First-principles data

## zinc-blende GeSi (space group F-43m), interstitial Ag
r2SCAN results
remark: may include the filling of a band
interstitial silver binding energy: -2.77 eV

## olivine-type Mg2SnSe4, Ag_i center
r²SCAN+rVV10 results
remark: in a cell of 28 atoms, may include the filling of a band
interstitial silver binding energy: -1.44 eV